Simulation summary

r²SCAN+D3(BJ) gives Pd3Sb2S8 (P-3m1, No. 164) a hole mass (harmonic mean over directions) of 1.439 m_e.
SCAN+rVV10 predicts that Sc2InAlGaN5 (Cm, No. 8) has a hole mass (harmonic mean over directions) of 0.648 m_e.
GGA-PBEsol gives lead titanium oxide (Pb2TiO4) (I4/mmm, No. 139) (at the lattice parameters of Ca2TiO4) a hole mass (harmonic mean over directions) of 0.360 m_e.
r2SCAN meta-GGA predicts that krypton (Kr) (P63/mmc, No. 194) (uniaxially strained by +2% along [1-100], zero transverse strain) (remark: doubtful) has a hole mass (harmonic mean over directions) of 3.274 m_e.
PBEsol+U+SOC predicts that chromium aluminum fluoride (CrAlF6) (R-3, No. 148) has a hole mass (harmonic mean over directions) of 3.413 m_e, a largest spin moment on one atom of 2.931 μB and a largest orbital moment on one atom, in size of 0.046 μB.
DFT-LDA gives Ge2SnSiO8 (Pmmm, No. 47) a hole mass (harmonic mean over directions) of 1.417 m_e.
AM05 predicts that Sn5GeN8 (R-3m) has a hole mass (harmonic mean over directions) of 0.794 m_e.
GGA-PBEsol gives MgCu2SiTe4 (I-42m, No. 121) a hole mass (harmonic mean over directions) of 0.198 m_e.
vdW-DF3-opt2 predicts that Mg4CdZnO6 (P-3m1) has a hole mass (harmonic mean over directions) of 1.222 m_e.
HLE17 predicts that Mg4SSe2Te (C222, No. 21) (ordered C222 structure) has a hole mass (harmonic mean over directions) of 1.544 m_e.
rev-vdW-DF2 predicts that a sheet of magnesium tin oxide (MgSn3O4) (I4mm, No. 107) (1-layer) (remark: doubtful: differences from other cells or methods may come from unequal k-meshes, smearings or other settings) has a hole mass (harmonic mean over directions) of 2.649 m_e.
r2SCAN meta-GGA gives K2Sn4SeS7 (P1, No. 1) (+1% (010) biaxial strain) a hole mass (harmonic mean over directions) of 2.671 m_e, an energy relative to the unstrained cell of 0.619 meV/atom and a mean in-plane stress, positive in tension of 0.383 GPa.
r2SCAN meta-GGA predicts that H2CdF4 (C2/m, No. 12) (pressurized to 2.5 GPa) has a hole mass (harmonic mean over directions) of 3.266 m_e.
GGA-PBEsol gives Cd4Pb3S6Se (R3m, No. 160) (at the lattice parameters of Cd4Hg3S6Se) a hole mass (harmonic mean over directions) of 1.197 m_e.
optPBE-vdW gives CaTlSCl (R3m) a hole mass (harmonic mean over directions) of 0.759 m_e.
mBEEF gives cesium erbium vanadium oxide (Cs3ErV2O8) (P-3m1, No. 164) a hole mass (harmonic mean over directions) of 2.900 m_e and a largest spin moment on one atom of 2.800 μB.
DFT-LDA predicts that LaAsO3 (R3m) (remark: doubtful) has a hole mass (harmonic mean over directions) of 3.611 m_e.
r2SCAN meta-GGA gives Sr2In3GaO8 (R-3m) (remark: doubtful) a hole mass (harmonic mean over directions) of 1.951 m_e.
r²SCAN+D3(BJ) gives indium gallium aluminum arsenide (InGa3AlAs5) (R3m, No. 160) a hole mass (harmonic mean over directions) of 0.165 m_e.
r2SCAN meta-GGA gives Cu2ZnSnS4 (I-4) (at 8 GPa) a hole mass (harmonic mean over directions) of 0.364 m_e.
GGA-PBEsol gives zircon-type hafnium orthosilicate (ε_[110] = -0.75%, uniaxial) a hole mass (harmonic mean over directions) of 2.302 m_e, an energy relative to the unstrained cell of 0.350 meV/atom and a uniaxial stress, positive in tension of -1.227 GPa.
r²SCAN+D3(BJ) predicts that Bi2SbGaS6 (R3m, No. 160) has a hole mass (harmonic mean over directions) of 1.051 m_e.
r2SCAN meta-GGA predicts that potassium aluminum gallium selenide (K2AlGaSe4) (P1, No. 1) has a hole mass (harmonic mean over directions) of 1.232 m_e and an energy relative to the C2 order with 100% unlike pairs of -0.710 meV/atom.
GGA-PBEsol predicts that magnesium nickel oxide (Mg3NiO4) (Cmmm, No. 65) (remark: doubtful) has a hole mass (harmonic mean over directions) of 2.764 m_e.
r²SCAN+D3(BJ) predicts that Sr2ZnPAs (P21/m, No. 11) has a hole mass (harmonic mean over directions) of 0.225 m_e.
r2SCAN meta-GGA predicts that InAl3Ga3P4Sb3 (Cm, No. 8) has a hole mass (harmonic mean over directions) of 0.311 m_e, a highest zone-centre vibration of the computed cell of 424.9 cm⁻¹ and an energy of mixing from InGa6P4Sb3 and InAl6P4Sb3 in the Cm structure of 2.026 meV/atom.
r2SCAN meta-GGA gives NaLa2TaS5O (P1, No. 1) a hole mass (harmonic mean over directions) of 0.723 m_e and a highest zone-centre vibration of the computed cell of 576.4 cm⁻¹.
DFT-LDA gives strontium lanthanum niobium oxide (Sr2LaNbO6) (R-3, No. 148) (remark: doubtful) a hole mass (harmonic mean over directions) of 3.120 m_e.
GGA-PBEsol predicts that Y2C3N6 (C2/m, No. 12) (ε_[010] = +1%, uniaxial) (remark: doubtful) has a hole mass (harmonic mean over directions) of 1.469 m_e.
r2SCAN meta-GGA gives BaLaNO (R3m) a hole mass (harmonic mean over directions) of 1.137 m_e.
r²SCAN+D4 gives 3R-silver gallate (remark: doubtful) a hole mass (harmonic mean over directions) of 0.718 m_e.
r²SCAN+D4 gives CaThIBr5 (P1, No. 1) (remark: doubtful) a hole mass (harmonic mean over directions) of 3.604 m_e.